Computed values

Task: estimate the HSE result for a Ba–Ba defect pair (Ba_Hf–Ba_Hf) in monoclinic HfO2.
Answer: binding energy Eb for Ba_Hf^2- + Ba_Hf^2- ⇌ (Ba_Hf–Ba_Hf)^4- (energy released on pairing) 0.31 eV

Task: estimate the HSE result for a Ga–O defect pair (Ga_As–O_As) in cubic GaAs (remark: the host may rearrange around O_As(-1)).
Answer: binding energy Eb for Fermi level at the conduction band minimum (energy released on pairing) 0.10 eV

Q: What does r²SCAN give for a Si–Sr defect pair (Si_Hf–Sr_Hf) in HfZrO4 (Pc) (atomically ordered alloy)?
A: The binding energy Eb for Si_Hf^0 + Sr_Hf^2- ⇌ (Si_Hf–Sr_Hf)^2- (energy released on pairing) is 0.86 eV.

Task: estimate the r²SCAN result for a Cl–Mg defect pair (Cl_O–Mg_Zr) in baddeleyite (ZrO2) (remark: the host may rearrange around Cl_O–Mg_Zr(+1)).
Answer: binding energy Eb for Cl_O^+ + Mg_Zr^0 ⇌ (Cl_O–Mg_Zr)^+ (energy released on pairing) 1.38 eV

Task: estimate the r²SCAN result for a Sn–vacancy defect pair (Sn_Ga–V_In) in InGaZnO4 (P2/m) (atomically ordered alloy) (remark: Sn_Ga–v_In(-2) can rearrange into a lower defect; Sn_Ga–v_In can rearrange into a lower defect).
Answer: binding energy Eb for Sn_Ga^+ + V_In^3- ⇌ (Sn_Ga–V_In)^2- (energy released on pairing) 0.95 eV

Task: estimate the HSE result for a Ga–Si defect pair (Ga_Si–Si_C) in 4H-SiC (remark: Ga_Si–Si_C(+1) can rearrange into a lower defect; Ga_Si–Si_C can rearrange into a lower defect).
Answer: binding energy Eb for Ga_Si^0 + Si_C^+ ⇌ (Ga_Si–Si_C)^+ (energy released on pairing) 1.30 eV

Q: What does HSE give for a Ca–Li defect pair (Ca_Ga–Li_i) in wurtzite GaN?
A: The binding energy Eb for Ca_Ga^0 + Li_i^+ ⇌ (Ca_Ga–Li_i)^+ (energy released on pairing) is 0.31 eV and the binding energy Eb for Ca_Ga^- + Li_i^+ ⇌ (Ca_Ga–Li_i)^0 (energy released on pairing) is 0.52 eV.

Q: What does HSE give for N on O's site next to a vacancy of O in MgO (Fm-3m) (remark: N_O–v_O(+5) may not be converged; N_O(+4) may not be converged)?
A: The binding energy Eb for Fermi level at the valence band maximum (energy released on pairing) is -1.23 eV.

Task: estimate the HSE result for a C–Si defect pair (C_N–Si_Al) in wurtzite AlN (P6_3mc).
Answer: binding energy Eb for C_N^+ + Si_Al^+ ⇌ (C_N–Si_Al)^2+ (energy released on pairing) -0.16 eV, binding energy Eb for C_N^0 + Si_Al^+ ⇌ (C_N–Si_Al)^+ (energy released on pairing) 0.49 eV and binding energy Eb for C_N^- + Si_Al^+ ⇌ (C_N–Si_Al)^0 (energy released on pairing) 1.24 eV

Task: estimate the HSE result for a vacancy–O defect pair (V_Ge–O_i) in zinc-blende SiGe (atomically ordered alloy) (remark: v_Ge–O_i can rearrange into a lower defect; v_Ge(-1) can rearrange into a lower defect).
Answer: binding energy Eb for Fermi level in the middle of the gap (energy released on pairing) 2.54 eV

Task: estimate the PBE0 result for C on Al's site next to C on O's site in α-Al2O3 (R-3c) (remark: a level of C_Al–C_O may be missing).
Answer: binding energy Eb for C_Al^+ + C_O^2+ ⇌ (C_Al–C_O)^3+ (energy released on pairing) 3.98 eV, binding energy Eb for C_Al^+ + C_O^- ⇌ (C_Al–C_O)^0 (energy released on pairing) 4.15 eV, binding energy Eb for C_Al^0 + C_O^- ⇌ (C_Al–C_O)^- (energy released on pairing) 5.39 eV and binding energy Eb for C_Al^- + C_O^2- ⇌ (C_Al–C_O)^3- (energy released on pairing) 4.35 eV

Task: estimate the PBE0 result for Al on Si's site next to Mg on Si's site in beta-Si3N4 (P63/m).
Answer: binding energy Eb for Al_Si^0 + Mg_Si^0 ⇌ (Al_Si–Mg_Si)^0 (energy released on pairing) 0.48 eV, binding energy Eb for Al_Si^0 + Mg_Si^- ⇌ (Al_Si–Mg_Si)^- (energy released on pairing) 0.49 eV, binding energy Eb for Al_Si^- + Mg_Si^- ⇌ (Al_Si–Mg_Si)^2- (energy released on pairing) -0.30 eV and binding energy Eb for Al_Si^- + Mg_Si^2- ⇌ (Al_Si–Mg_Si)^3- (energy released on pairing) -1.45 eV

Q: What does HSE give for a Be–C defect pair (Be_Ga–C_O) in monoclinic Ga2O3 (remark: the host may rearrange around C_O(+2))?
A: The binding energy Eb for Be_Ga^- + C_O^2+ ⇌ (Be_Ga–C_O)^+ (energy released on pairing) is 1.08 eV.

Task: estimate the HSE result for a Zr–K defect pair (Zr_Si–K_i) in alpha-quartz SiO2.
Answer: binding energy Eb for Fermi level at the valence band maximum (energy released on pairing) 0.21 eV, binding energy Eb for Fermi level in the middle of the gap (energy released on pairing) 0.21 eV and binding energy Eb for neutral pair from neutral constituents (energy released on pairing) 1.13 eV